## Sr3LaGe4O12 (space group Im-3m)
r²SCAN results
bulk modulus B0: 186 GPa

## tetragonal KLiTe (space group P4/nmm, no. 129)
r²SCAN results
average surface energy of the equilibrium crystal shape: 0.26 J/m2
relative area of the most exposed facet family in the Wulff construction: 41 %
particle flatness (Wulff model): 1.977
elongation of the Wulff shape: 1
Wadell sphericity of the Wulff polyhedron: 0.86
ΔEf (5 nm particle): -1.200 eV per atom